Computed values

melt-quenched amorphous Ti₀.₆₁Ta₀.₂₈Nb₀.₀₆Ba₀.₀₅Ox
functional: r2SCAN+rVV10
remark: a learned potential made the glass
vibrational entropy at 300 K: 2.25 k_B per atom
zero-point energy: 72.8 meV/atom

amorphous Hf50Ba24Si18La8 oxynitride with 42% N
functional: r2SCAN+rVV10
remark: a learned potential made the glass
vibrational entropy at 300 K: 2.69 k_B per atom
zero-point energy: 68.0 meV/atom

melt-quenched amorphous SiCNH (atomic ratio Si:C:N:H = 28:61:5:6, density 2.060 g/cm³)
functional: r2SCAN+rVV10
remark: a learned potential made the glass
vibrational entropy at 300 K: 1.199 k_B per atom
zero-point energy: 131 meV/atom

melt-quenched amorphous BH (atomic ratio B:H = 68:32, density 1.469 g/cm³)
functional: r2SCAN+rVV10
remark: a learned potential made the glass
vibrational entropy at 300 K: 0.775 k_B per atom
zero-point energy: 166 meV/atom

melt-quenched amorphous yttrium silicon oxynitride (Y₀.₈₃Si₀.₁₇O₀.₇₄₄N₀.₅₆₁)
functional: r2SCAN+rVV10
remark: a learned potential made the glass
vibrational entropy at 300 K: 2.43 k_B per atom
zero-point energy: 66.9 meV/atom

amorphous Ge25In13Se62
functional: r2SCAN+rVV10
remark: a learned potential made the glass
vibrational entropy at 300 K: 4.87 k_B per atom
zero-point energy: 26.5 meV/atom

a-W–B (74 at.% W and 26 at.% B)
functional: r²SCAN
remark: a learned potential made the glass
vibrational entropy at 300 K: 3.57 k_B per atom
zero-point energy: 45.8 meV/atom

melt-quenched amorphous Ta₀.₅Bi₀.₃₄Ti₀.₁₆Ox
functional: r2SCAN+rVV10
remark: a learned potential made the glass
vibrational entropy at 300 K: 2.69 k_B per atom
zero-point energy: 65.5 meV/atom

melt-quenched amorphous Ge–As–Sb–Te (14 at.% Ge, 8 at.% As, 14 at.% Sb and 64 at.% Te)
functional: r2SCAN+rVV10
remark: a learned potential made the glass
vibrational entropy at 300 K: 5.83 k_B per atom
zero-point energy: 18.9 meV/atom

amorphous Al65Si35 oxynitride with 25% N
functional: r2SCAN+rVV10
remark: a learned potential made the glass
vibrational entropy at 300 K: 1.52 k_B per atom
zero-point energy: 97.8 meV/atom

an amorphous solid of 57.5% CaO, 27.7% Al2O3, 7.9% SiO2, 6.9% MgO by moles
functional: r2SCAN+rVV10
remark: a learned potential made the glass
vibrational entropy at 300 K: 2.08 k_B per atom
zero-point energy: 77.6 meV/atom

a-Co–Ta–B (71 at.% Co, 6 at.% Ta and 23 at.% B)
functional: r²SCAN
remark: a learned potential made the glass
vibrational entropy at 300 K: 2.99 k_B per atom
zero-point energy: 50.2 meV/atom

melt-quenched amorphous Hf₀.₃₂La₀.₃Si₀.₂₂Al₀.₁₆Ox
functional: r2SCAN+rVV10
remark: a learned potential made the glass
vibrational entropy at 300 K: 2.35 k_B per atom
zero-point energy: 74.8 meV/atom

amorphous Sn63Zn37 oxide
functional: r2SCAN+rVV10
remark: a learned potential made the glass
vibrational entropy at 300 K: 2.49 k_B per atom
zero-point energy: 65.6 meV/atom

melt-quenched amorphous silicon calcium boron oxynitride (Si₀.₆₂Ca₀.₂₆B₀.₁₂O₀.₈₂₃N₀.₅₇₂)
functional: r2SCAN+rVV10
remark: a learned potential made the glass
vibrational entropy at 300 K: 1.68 k_B per atom
zero-point energy: 100 meV/atom

melt-quenched amorphous SiBCH (atomic ratio Si:B:C:H = 15:10:43:32, density 2.327 g/cm³)
functional: r2SCAN+rVV10
remark: a learned potential made the glass
vibrational entropy at 300 K: 0.757 k_B per atom
zero-point energy: 186 meV/atom

melt-quenched amorphous silicon-carbon (45 at.% Si and 55 at.% C, density 2.660 g/cm³)
functional: r2SCAN+rVV10
remark: a learned potential made the glass; the glass is under strong stress
vibrational entropy at 300 K: 1.25 k_B per atom
zero-point energy: 101 meV/atom

a-Fe–Hf–B (64 at.% Fe, 9 at.% Hf and 27 at.% B)
functional: r²SCAN
remark: a learned potential made the glass
vibrational entropy at 300 K: 2.96 k_B per atom
zero-point energy: 52.2 meV/atom

a-Fe–Ni–B–P (64 at.% Fe, 18 at.% Ni, 10 at.% B and 8 at.% P)
functional: r²SCAN
remark: a learned potential made the glass
vibrational entropy at 300 K: 3.26 k_B per atom
zero-point energy: 43.5 meV/atom

melt-quenched amorphous Ge–As–Te–Se (50 at.% Ge, 17 at.% As, 9 at.% Te and 24 at.% Se)
functional: r2SCAN+rVV10
remark: a learned potential made the glass
vibrational entropy at 300 K: 4.71 k_B per atom
zero-point energy: 27.1 meV/atom

melt-quenched amorphous Zn₀.₆₅Ga₀.₂Ge₀.₁₅Ox
functional: r2SCAN+rVV10
remark: a learned potential made the glass
vibrational entropy at 300 K: 2.62 k_B per atom
zero-point energy: 64.7 meV/atom

melt-quenched amorphous Ge–Te–S (47 at.% Ge, 24 at.% Te and 29 at.% S)
functional: r2SCAN+rVV10
remark: a learned potential made the glass
vibrational entropy at 300 K: 4.64 k_B per atom
zero-point energy: 29.5 meV/atom

melt-quenched amorphous Ge–Sb–Te–Se (14 at.% Ge, 16 at.% Sb, 17 at.% Te and 53 at.% Se)
functional: r2SCAN+rVV10
remark: a learned potential made the glass
vibrational entropy at 300 K: 5.30 k_B per atom
zero-point energy: 23.8 meV/atom

melt-quenched amorphous zinc tin oxide (Sn/(Zn+Sn) = 0.43)
functional: r2SCAN+rVV10
remark: a learned potential made the glass
vibrational entropy at 300 K: 2.59 k_B per atom
zero-point energy: 63.3 meV/atom